First-principles data

Ag0.125Cu0.875AlTe2 (space group I-42d, no. 122), random substitutional alloy by r2SCAN+rVV10 => energy of mixing 3.1 meV/atom, mixing enthalpy interaction parameter 0.112 eV per shared site, D_calc 5.32 g/cc, volume expansion relative to Vegard's rule 0.0 %